Calculated properties

beta-Ga2Se3 (space group Cc, monoclinic) was studied in r²SCAN, where its formation energy equals -0.7 eV/atom. In experiments on Ga2Se3 (cubic, F-43m), the formation enthalpy is -408.8 kJ/mol (298 K). Within r²SCAN, Li2VS2 (space group P-3m1) is found to have a volume of 15 Å³/atom. Within SevenNet-0 (machine-learned potential), TaSiC2 (space group P-4m2) is found to have a volume of 12 Å³/atom. Within HSE, Bi2NdO4Br (space group P4/mmm, tetragonal) (remark: 4f levels left out) is found to have a calculated least direct gap of 2.82 eV. Within r²SCAN, YSiH (space group Cmcm, orthorhombic) is found to have a plasma energy in r2SCAN of 3.48 eV, a resistivity at 300 K of a square wire 8 nm wide in r2SCAN of 32.5 μΩ cm, a phonon-limited resistivity at 77 K by Ziman's formula of 2.23 μΩ cm, a rise of the phonon-limited resistivity with temperature at 300 K in r2SCAN of 0.434 % per K, a Drude lifetime of the electrons at 300 K in r2SCAN of 21.9 fs and a ratio of the highest to the lowest resistivity by direction in r2SCAN of 2.52. ZrSnS3 (space group Pnma) was studied in r²SCAN+rVV10, where its density equals 4.24 g/cm³, its energy above competing phases equals -15 meV/atom and its cohesive energy equals 5.04 eV/atom. As measured, ZrSnS3 (Pnma) has a density of 4.302 g/cm³ (orthorhombic, calculated from X-ray cell). Within r²SCAN, InNaSe2 (space group R-3m, rhombohedral) (2 GPa) is found to have a calculated band gap of 1.5 eV. Within GGA-PBE, LuRbSbI (space group R3m, rhombohedral) (4 GPa) is found to have an electron effective mass of 0.56 m_e. Within optB86b-vdW, Hg3GeF6 (space group R-3) is found to have a magnetic moment of 0.0 μB/atom. Within rev-vdW-DF2, a freestanding sheet of C (space group R-3m, rhombohedral) (1L) is found to have a cleavage energy of 0.3 J/m2. Within HSE, Be2ZnN2 (space group Amm2, orthorhombic) is found to have a volume of 9 Å³/atom. wurtzite ZnTe (space group P63mc, hexagonal) (4.5 GPa) was studied in GLLB-SC, where its hole mass (harmonic mean over directions) equals 0.282 m_e. Experiment gives ZnTe (F-43m) at ambient pressure a hole mass of 0.68 m_e. A neutral C vacancy (next to 2 Mo, 3 Ta and 1 W) in Ta2WMoC4 (space group Amm2) (24-atom cell) was studied in GGA-PBEsol, where its density of states within about 0.4 eV of the Fermi level equals 0.473 states/eV per atom. NiSrSi (space group Pnma, orthorhombic) was studied in r²SCAN, where its magnetic moment equals 0.0 μB/atom. CuCs5Se3 (space group I4/mcm, tetragonal) was studied in GGA-PBE, where its volume equals 46 Å³/atom. Within GGA-PBE, GeSi2N4 (space group R3m, rhombohedral) (uniaxial [0001] strain of -1.5%) is found to have a static dielectric constant of 14.